Task: estimate the r2SCAN result for rhombohedral Ce<sub>2</sub>Ta<sub>3</sub>Nb<sub>3</sub>S<sub>12</sub> in R32.
Answer: volume of the unit cell (hexagonal axes) 1270 Å³ and number of atoms in the cell 60

Q: What does PET-OMat-S (machine-learned potential) give for hexagonal Ti<sub>3</sub>Co<sub>3</sub>SiGe<sub>2</sub> in P-62m?
A: The volume of the unit cell is 121.2 Å³ and the number of formula units Z is 1.

Q: What does PBE give for cubic La<sub>3</sub>Bi in Pm-3m?
A: The volume of the unit cell (Z = 1) is 131.0 Å³.

Q: What does r2SCAN give for tetragonal Mn<sub>8</sub>FeGe<sub>7</sub>N<sub>16</sub> in I-4?
A: The volume of the unit cell (64 atoms) is 745.6 Å³.

Q: What does r2SCAN give for monoclinic BiGaO<sub>3</sub> in Cm?
A: The volume of the unit cell (Z = 2) is 130.3 Å³ and the volume per atom is 13.03 Å³.

Task: estimate the SevenNet-l3i5 (machine-learned potential) result for orthorhombic Cs<sub>3</sub>RbSr<sub>2</sub>Ca<sub>2</sub>As<sub>4</sub> in Fmm2.
Answer: volume of the unit cell 1930 Å³ and number of atoms in the cell 48

Task: estimate the SevenNet-0 (machine-learned potential) result for tetragonal TiNiCo<sub>6</sub> in I4/mmm.
Answer: volume of the unit cell 180.8 Å³, number of atoms in the cell 16 and volume per atom 11.30 Å³

Task: estimate the HSE03 result for CuCoZnGa in F-43m.
Answer: volume of the unit cell 210.4 Å³ and number of formula units Z 4